DFT results

## orthorhombic AlIrY (Pnma)
DFT-r2SCAN results
number of electrons in occupied 4d states per Y atom: 2.0
occupied Y 4d band centre relative to E<sub>F</sub>: -2.71 eV
number of electrons in occupied 5d states per Ir atom: 8.2
occupied Ir 5d band centre relative to E<sub>F</sub>: -2.73 eV
number of electrons in occupied 3p states per Al atom: 2.1
occupied Al 3p band centre relative to E<sub>F</sub>: -3.21 eV

## monoclinic WBaTeO<sub>5</sub>F<sub>2</sub> (P2<sub>1</sub>/c)
DFT-r2SCAN results
number of electrons in occupied 5p states per Te atom: 1.8
Te 5p-band center vs. VBM (occupied states): -4.13 eV
number of electrons in occupied 2p states per O atom: 4.9
O 2p-band center vs. VBM (occupied states): -2.44 eV
number of electrons in occupied 2p states per F atom: 5.7
F 2p-band center vs. VBM (occupied states): -3.03 eV